DFT results

| Compound | Space group | Theory | Remark | Result |
|---|---|---|---|---|
| RbW4S8 | P-1 | r²SCAN+rVV10 | - | unit cell volume (Z = 1) 303.9 Å³ |
| TlPaCl6 | R-3 | r²SCAN+rVV10 | - | volume of the unit cell (hexagonal axes) 760.1 Å³; number of formula units Z 3; volume per atom 31.67 Å³ |
| germanium(IV) oxide (GeO2) | C2/c | DFT-HSE06 | - | unit cell volume 642.2 Å³; number of formula units Z 16; volume per atom 13.38 Å³ |
| BiSb3Se4Te2 | Cm | PET-MAD-S 1.6+D3(BJ) (machine-learned potential) | - | unit cell volume (Z = 2) 585.6 Å³; volume per atom 29.28 Å³ |
| Au2ZnSiS4 | I-4 | MACE-MPA-0 (machine-learned potential) | - | unit cell volume 336.7 Å³; number of atoms in the cell 16; volume per atom 21.04 Å³ |
| Mg3BeSe4 | I-42m | DFT-HSE06 | - | conventional cell volume (Z = 2) 380.6 Å³ |
| Zr12Cu3Ni | I4/mmm | r²SCAN+rVV10 | - | unit cell volume 636.3 Å³; number of formula units Z 2 |
| AgSc2AsSe2 | I-4m2 | DFT-HSE06 | - | cell volume 336.2 Å³; number of formula units Z 2 |
| AgPd2Pt5 | Amm2 | DFT-PBEsol | - | unit cell volume 241.7 Å³; number of atoms in the cell 16; volume per atom 15.10 Å³ |
| manganese monotelluride (MnTe) | P4_2/mnm | DFT-PBEsol | not the ground state | unit cell volume 255.0 Å³; number of atoms in the cell 8 |
| VCdI4 | C2/m | r²SCAN+D3(BJ) | - | conventional cell volume 412.3 Å³; number of atoms in the cell 12 |
| PtPbBi | P-62m | DFT-r2SCAN | - | conventional cell volume (Z = 3) 221.0 Å³ |